First-principles data

When CoCuRh₄Ti₆ (space group I4/mmm, no. 139) is calculated with HSE06 hybrid DFT (remark: doubtful: the cell and its end members may not have kept one structure), the energy relative to the composition-weighted average of Ti₃CoRh₂ and Ti₃CuRh₂ in their P4/mmm forms is 1.341 meV atom⁻¹.